formula & symmetry & case & method & calculated E_g (direct) [eV] \\
\hline
Sr6SeTe3S2 & C2 & on the lattice of Ca6SeTe3S2 & DFT-LDA & 1.838 \\
MoS₄Te₂W₂ & Cm & - & HSE12s & 1.751 \\
half-Heusler AuScSn & F4̄3m & -3% axial strain in the [001] direction & HSE & 1.612 \\
Sr3PbSe4 & P4/mmm & +1% biaxial strain in the (001) plane, other dimensions held & HSE & 1.833 \\